First-principles data

Compound & Symmetry & Case & Theory & Remark & Result \\
\hline
CoBiS & Pmn21 & - & PBEsol & - & lowest q = 0 optical phonon frequency ν_opt (minus sign if imaginary) 85.23 cm-1 \\
SrAs2O6 & P63/mcm & (10-12) surface, ending in 2 O over As & r2SCAN & - & calculated surface band gap 3.68 eV \\
RaMn2Sb2 & I4/mmm & - & r²SCAN+rVV10 & - & E above hull 0.0 meV per atom; E_coh 3.55 eV/atom; D_calc 6.71 g/cm3; SOC-corrected formation energy -0.708 eV/atom \\
AuIn5S8 & F-43m & electrons in the conduction band & r²SCAN with spin–orbit coupling & The undoped crystal's own electrons and holes change the coefficient by 10 μV/K or more up to 10¹⁸ per cm³ at 300 K, up to 10¹⁹ at 600 K and up to 10¹⁹ at 900 K, and the second set's often at heavier doping and lower temperature too. Those values hang on the gap, and on giving electrons and holes the same relaxation time. r2SCAN usually makes a gap too narrow. HSE06 gives these bands a gap of 0.56 eV & (PF/τ)_max (300 K) 1.1 ×10¹⁰ W/(m K² s); (PF/τ)_max (600 K) 3.1 ×10¹⁰ W/(m K² s); (PF/τ)_max (900 K) 5.6 ×10¹⁰ W/(m K² s) \\